Simulation summary

r2SCAN + SOC predicts that NbVPd2 (space group P4/mmm) has a μ_orb of V (spins ∥ c) of -0.014 μB.
r2SCAN + SOC gives NiRh₄Al₃ intermetallic (space group P4/mmm) a μ_orb of Ni (spins ∥ c) of 0.075 μB, a μ_orb of Rh (spins ∥ c) of 0.013 μB, a Ni orbital moment for magnetization along the a axis of 0.083 μB and a Rh orbital moment for magnetization along the a axis of 0.009 μB.
r2SCAN + SOC predicts that Ti₄VRu₃ intermetallic (space group Pmmm) has a V orbital moment for magnetization along the a axis of -0.018 μB and a m_orb(V) for M ∥ b of -0.019 μB.
r2SCAN + SOC gives InVF6 (space group R-3) a μ_orb of V (spins ∥ c) of -0.028 μB and a V orbital moment for magnetization along the a axis of -0.039 μB.
r2SCAN + SOC predicts that CoMnTe2 (space group P-4m2) has a μ_orb of Co (spins ∥ [0 1 −0.62]) of 0.087 μB and a μ_orb of Mn (spins ∥ [0 1 −0.62]) of 0.046 μB.
r2SCAN + SOC gives nickel palladium selenide (Ni₃Pd₃Se₈) (space group R-3m) a μ_orb of Pd (spins ∥ c) of 0.004 μB and a Pd orbital moment for magnetization along the a axis of 0.005 μB.
r2SCAN + SOC gives yttrium cobalt germanide (Y₂Co₃Ge) (space group R-3m) a μ_orb of Y (spins ∥ c) of -0.003 μB, a μ_orb of Co (spins ∥ c) of 0.074 μB and a Co orbital moment for magnetization along the a axis of 0.076 μB.
r2SCAN + SOC predicts that Nb14WFe (space group P4/mmm) has a μ_orb of W (spins ∥ c) of -0.002 μB and a W orbital moment for magnetization along the a axis of -0.005 μB.